| formula | symmetry | case | theory | result |
|---|---|---|---|---|
| hexagonal tripotassium bismuthide (K3Bi) | P6₃/mmc, hexagonal | temperature: 600 | self-consistent phonons (a learned potential corrected by r2SCAN+rVV10, on DFT's structure as the potential relaxed it when warm) | lowest static frequency in the superlattice at 600 K by SCPH in a potential corrected to r2SCAN 14 cm⁻¹; static frequency of the softest mode that doubles the cell at 600 K by SCPH in a potential corrected to r2SCAN 17 cm⁻¹; static frequency of the lowest optical mode at Γ at 600 K by SCPH in a potential corrected to r2SCAN 27 cm⁻¹; anharmonicity σ at 600 K by SCPH in a potential corrected to r2SCAN+rVV10 0.45; vibrational free energy at 600 K by SCPH in a potential corrected to r2SCAN -275.9 meV per atom; vibrational entropy at 600 K by SCPH in a potential corrected to r2SCAN 276.8 J/(mol K) |
| CaCd₂Sb₂ | P-3m1, trigonal | temperature: 600 | self-consistent phonons (a learned potential corrected by r2SCAN, on DFT's structure as the potential relaxed it when warm) | lowest static frequency in the superlattice at 600 K by SCPH in a potential corrected to r2SCAN 17 cm⁻¹; static frequency of the softest mode that doubles the cell at 600 K by SCPH in a potential corrected to r2SCAN 27 cm⁻¹; static frequency of the lowest optical mode at Γ at 600 K by SCPH in a potential corrected to r2SCAN 45 cm⁻¹; anharmonicity σ at 600 K by SCPH in a potential corrected to r2SCAN 0.40; vibrational free energy at 600 K by SCPH in a potential corrected to r2SCAN -231.4 meV per atom; vibrational entropy at 600 K by SCPH in a potential corrected to r2SCAN 311.5 J/(mol K) |